* Tm3Ni6Al2 (Im-3m): DFT-r2SCAN magnitude of e²qQ/h at the Al site 8.09 MHz, highest nuclear quadrupole resonance frequency of aluminum 2.43 MHz
* La2ScPt3Sn4 (P-4m2): DFT-r2SCAN magnitude of e²qQ/h at the Sc site 2.61 MHz, highest nuclear quadrupole resonance frequency of scandium 0.559 MHz
* In2VBr5 (Fmm2): r²SCAN+U+rVV10 magnitude of e²qQ/h at the V site 12.7 MHz, highest nuclear quadrupole resonance frequency of vanadium 2.59 MHz
* LaSF (P4/nmm): DFT-r2SCAN magnitude of e²qQ/h at the S site 4.00 MHz, highest nuclear quadrupole resonance frequency of sulfur 2.00 MHz, F-site Vzz 0.99 ×10²¹ V/m², ηQ(F) 0.00
* Ag5AsSe4Cl2 (Amm2): r²SCAN+rVV10 magnitude of e²qQ/h at the Cl site 11.4 MHz, highest nuclear quadrupole resonance frequency of chlorine 5.73 MHz
* La3ZnAl3Ge2 (P-62m): DFT-r2SCAN magnitude of e²qQ/h at the Zn site 4.93 MHz, highest nuclear quadrupole resonance frequency of zinc 1.48 MHz, Al-site Vzz 0.89 ×10²¹ V/m², ηQ(Al) 0.02, magnitude of e²qQ/h at the Al site 3.16 MHz, highest nuclear quadrupole resonance frequency of aluminum 0.947 MHz
* Ce3ON2 (Immm): DFT-r2SCAN magnitude of e²qQ/h at the N site 0.052 MHz, highest nuclear quadrupole resonance frequency of nitrogen 0.049 MHz
* ScNiIn2 (I4/mmm): DFT-r2SCAN magnitude of e²qQ/h at the Ni site 0.866 MHz, highest nuclear quadrupole resonance frequency of nickel 0.433 MHz
* RbK2PdF6 (P2_1/c): DFT-r2SCAN magnitude of e²qQ/h at the K site 3.16 MHz, highest nuclear quadrupole resonance frequency of potassium 1.66 MHz
* MgMnCl4 (R-3m): r²SCAN+U+rVV10 magnitude of e²qQ/h at the Mn site 4.49 MHz, highest nuclear quadrupole resonance frequency of manganese 1.35 MHz
* BaPdInGa (R3m): DFT-r2SCAN magnitude of e²qQ/h at the Pd site 137 MHz, highest nuclear quadrupole resonance frequency of palladium 41.0 MHz, In-site Vzz 1.15 ×10²¹ V/m², ηQ(In) 0.00, magnitude of e²qQ/h at the In site 21.4 MHz, highest nuclear quadrupole resonance frequency of indium 3.57 MHz
* LiTl2RuCl6 (P-3m1): r²SCAN+rVV10 magnitude of e²qQ/h at the Cl site 26.6 MHz, highest nuclear quadrupole resonance frequency of chlorine 13.4 MHz